Simulation summary

According to AM05, Ga2In2N3As (Pmm2, orthorhombic) (biaxially strained by +3.6% in the (010) plane) has a calculated E_gap of 0.00 eV. According to r²SCAN, In2RuLa8 (C2/m, monoclinic) has an optical dielectric constant (real part, 633 nm) of -3.4 and an imaginary permittivity ε″ at 633 nm of 24. According to r²SCAN, Gd3MnGaS7 (P63) has a per-axis rms displacement of Gd atoms from equilibrium at 0 K of 0.037 Å, a per-axis rms displacement of Mn atoms from equilibrium at 0 K of 0.049 Å, a per-axis rms displacement of Ga atoms from equilibrium at 0 K of 0.042 Å and a per-axis rms displacement of S atoms from equilibrium at 0 K of 0.051 Å. According to r2SCAN+rVV10, the cubic K2Pt(110)/tetragonal CdZnTe2(100) [zincblende (110)] interface has a work of separation W_sep of 0.785 J/m2, a minimum atom–atom distance between film and substrate of 2.42 Å and an interface dipole potential step ΔV of -2.07 eV. At the B1WC level, HfSn2SSe5 (P3m1) (+1.5% uniaxial strain along [1-100]) shows a calculated min. direct gap of 1.816 eV. According to r2SCAN+rVV10, the hexagonal Zr5Al3C(0001)/orthorhombic Ag2BaSnS4(100) interface has a minimum atom–atom distance between film and substrate of 1.82 Å and an interface dipole potential step ΔV of -1.61 eV. According to r2SCAN with HSE06 band edges, a native scandium interstitial in ScAu3O6 (P-1, triclinic) (chemical potentials set by the host's decomposition products) (remark: further charges may be stable) has a formation energy E_f of the defect with charge +1 for a Fermi level at the top of the valence band of 3.10 eV. According to r²SCAN, Sr3Mg2Zn9 (Immm) has a NN Zn–Zn separation of 2.67 Å, a shortest Mg–Zn distance of 2.80 Å and a shortest Sr–Zn distance of 3.18 Å. At the r2SCAN+rVV10 level, amorphous Ta0.95La0.05O2.45 (remark: a learned potential made the glass) shows a mass density (ρ) of 7.555 g/cm3, a modulus of elasticity of 81.631 GPa, an average cation CN of 5.724, an average bond length of 1.994 Å and an energy of formation of -3.062 eV per atom. At the r2SCAN+SOC level, MoW4C5 (P-6m2, hexagonal) shows a V/N of 10.4 Å3/atom. According to r2SCAN+rVV10, NaCuPuTeSe2 (P21/m) has a heat of formation of -1.15 eV per atom. According to HSE06, HoPm2Rb3Se6 (C2/m, monoclinic) (remark: 4f levels left out) has a calculated E_gap of 2.67 eV. According to r2SCAN shifted to the HSE06 gap with spin–orbit coupling, Bi2PoO4Se (P4/mmm, tetragonal) has a calculated offset of the absorption onset above the band gap of 0.74 eV, an absorption threshold for vertical transitions at α = 10 μm⁻¹ of 1.91 eV, an α at 589 nm (direct transitions only) of 19 per μm and an ideal solar cell efficiency for a 0.5 μm thick absorber with direct absorption only of 13.6 %. At the GGA-PBEsol level, the (10-11) surface of Cr6W7 (R-3m, rhombohedral) (film thickness 4.1 Å) shows a net magnetic moment μ of 0.27 μ_B/atom. At the r2SCAN+U+rVV10 level, MnCu2Br4 (I-42m, tetragonal) shows a heat of formation of -0.68 eV per atom. According to r²SCAN, amorphous Ni0.88P0.12 (remark: a learned potential made the glass; some cells are partly ordered) has a mass density (ρ) of 8.55 g/cm3. At the r2SCAN+rVV10 level, AgErBaSe3 (Cmcm, orthorhombic) shows an elastic constant C11 of 104 GPa, an elastic constant C12 of 37.1 GPa, an elastic constant C13 of 26.7 GPa, an elastic constant C22 of 77.6 GPa, an elastic constant C23 of 30.3 GPa and an elastic constant C33 of 103 GPa. According to r2SCAN with spin–orbit coupling, RuCo6Mn5 (Cmmm, orthorhombic) has a μ₀H_a of 0.090 T, a κ (magnetic hardness) of 0.15, a theoretical maximum energy product of 141 kJ/m³ and a spin contribution to the magnetization of 2.06 T. According to r2SCAN+rVV10, amorphous Sb36Ge8Te56 (remark: a learned potential made the glass) has a mass density (ρ) of 5.795 g/cm3, a modulus of elasticity of 21.814 GPa, a mean coordination number (MCN) of 2.724, an average bond length of 2.852 Å and an energy of formation of 0.018 eV per atom. At the r2SCAN with spin–orbit coupling level, C10H12N2 (P2_1/c, monoclinic) shows a spin splitting of the valence band of 0.00 meV, a valence-band spin-splitting coefficient α of 0.00 eV Å, a spin-splitting energy ΔE (CB) of 0.00 meV and a conduction-band spin-splitting coefficient α of 0.00 eV Å. At the GGA-PBEsol level, CrGe (P6/mmm, hexagonal) shows a density of states N(E) averaged over approximately E_F ± 0.2 eV of 0.834 states/eV per atom. According to r²SCAN, InSi23 (Pm-3n, cubic) (remark: metallic, and in good metals electrons carry most of the heat) has a bulk-to-shear modulus ratio of 1.58, a v_l of 8.01 km/s, a transverse speed of sound of 4.69 km/s, a Debye velocity of 5.20 km/s, a Debye temperature θ_D of 551 K and a minimal lattice thermal conductivity (k_min) of 1.2 W/(m K). At the r²SCAN level, Cu2La2AsO2Te (P4mm, tetragonal) shows a partial DOS of Te 5s states at E_F per eV and Te atom of 0.004 and a partial DOS of Te 5p states at E_F per eV and Te atom of 0.28. According to MN12-SX, chalcopyrite GaCuS2 (I-42d, tetragonal) has a CBM effective mass of 0.20 m₀. As measured, it has an electron mass of 0.13 m_e (phase-shift-difference).